Formula	Symmetry	Case	Method	Remark	Result
Ba3 Bi1 O9 Sb2	P3̄m1, No. 164	-	r2SCAN	-	mean Bader basin volume (Ba) 23.5 Å³; mean Bader basin volume (Bi) 16.0 Å³; mean Bader basin volume (Sb) 10.3 Å³; mean Bader basin volume (O) 14.1 Å³
Bi2 Ga2 Y5	Cmce, No. 64	-	r²SCAN+rVV10	-	electrons per atom (filled shells, Y 4d) 2.0; band centre from the Fermi level (filled shells, Y 4d) -2.08 eV; electrons per atom (filled shells, Ga 4s) 1.1; band centre from the Fermi level (filled shells, Ga 4s) -6.33 eV; electrons per atom (filled shells, Ga 4p) 2.6; band centre from the Fermi level (filled shells, Ga 4p) -1.69 eV
Mg1 O12 V3 Y4	P1̄, No. 2	-	r²SCAN+U	-	electron effective mass 15.00 m_e
As2 Ca2 Mn3 O2	I4̄m2, No. 119	-	HISS	-	volume 17.4 Å³/atom
B4 W1 Y1	Pbam, No. 55	holes	r²SCAN with spin–orbit coupling	The undoped crystal's own electrons and holes change the coefficient by 10 μV/K or more up to 10¹⁸ per cm³ at 300 K, up to 10¹⁹ at 600 K and up to 10²⁰ at 900 K, and the second set's often at heavier doping and lower temperature too. Those values, of which some even have their sign reversed, hang on the gap, and on giving electrons and holes the same relaxation time. r2SCAN usually makes a gap too narrow. HSE06 gives these bands a gap of 0.44 eV	highest power factor over relaxation time (300 K) 13 ×10¹⁰ W/(m K² s); highest power factor over relaxation time (600 K) 28 ×10¹⁰ W/(m K² s); highest power factor over relaxation time (900 K) 43 ×10¹⁰ W/(m K² s)
W(110) on Si2N2O(110) (sinoite structure)	-	-	r²SCAN+rVV10	-	spacing 1.93 Å
Na2 O7 P2 Pd1	C2/c, No. 15	substitutional Cl on the O site (Cl(O)), 8f site at (0.19, 0.48, 0.39)	HSE06	further charges may be stable	transition level above valence band (+1/0) 2.77 eV; transition level below conduction band (+1/0) 0.93 eV
B1 Ca1 La1 O4	Pnma, No. 62	-	HSE06	-	electronic permittivity 3.04; refractive index 1.74; birefringence 0.026; reflectance below the gap 0.073; electronic polarisability 9.73 Å³ per formula unit
Nb2Pd3	Immm	-	r²SCAN+SOC	-	density of states within about 0.2 eV of the Fermi level 0.688 states/eV per atom
Cl6 Np1 Rb2	Fm3̄m, No. 225	-	r²SCAN+rVV10 shifted to the HSE06 gap	-	onset of direct absorption at 10 per μm 5.43 eV; direct absorption at 589 nm 0.00 per μm; efficiency of an ideal solar cell 0.5 μm thick by direct absorption 0.3 %
C₁₆H₁₂O₅S	P1̄, No. 2	-	r²SCAN+rVV10	-	field gradient Vzz (S) 1.20 ×10²¹ V/m²; field gradient's asymmetry (S) 0.55; quadrupole coupling size (S) 2.01 MHz; highest NQR line (S) 1.05 MHz
Au4 Na1 P2 Rb1	I4̄, No. 82	-	ωB97X	-	theoretical band gap 4.67 eV
Mn6CoNi	P4/mmm	-	r2SCAN	-	quadrupole coupling size (Ni) 18.5 MHz; highest NQR line (Ni) 9.27 MHz
SrMg4Pt	Pmma	-	r2SCAN	-	reflectance (450 nm) 66 %; reflectance (550 nm) 69 %; reflectance (633 nm) 67 %; reflectance (650 nm) 69 %
B1 Cl2 Cs1 O3 Zn2	R32, No. 155	-	r2SCAN	-	bulk modulus 36 GPa
Cd4 Se3 Te1	Pmm2, No. 25	substitutional F on the Te site (F(Te)), under the most favorable growth conditions for the defect	r²SCAN+rVV10 with HSE06 band edges	further charges may be stable	formation energy with Fermi level at valence band top (charge +1) 0.26 eV; formation energy with Fermi level at valence band top (charge -1) 2.75 eV